tetragonal Be4CdTe5 [I-4] by r²SCAN => clamped-ion permittivity ε∞ computed with the r2SCAN functional 7.13
monoclinic SnCa2S4 [P2/m] by r²SCAN => clamped-ion permittivity ε∞ computed with the r2SCAN functional 9.45
Rb2Pb2Se3 [P21/c] by r²SCAN => clamped-ion permittivity ε∞ computed with the r2SCAN functional 6.41
KNb3O8 [P21/m] by r²SCAN => clamped-ion permittivity ε∞ computed with the r2SCAN functional 3.50
ScMoO4 [P-1] by r²SCAN => clamped-ion permittivity ε∞ computed with the r2SCAN functional 6.73
AgMgBe2AlTe5 [C2] by r²SCAN => clamped-ion permittivity ε∞ computed with the r2SCAN functional 6.81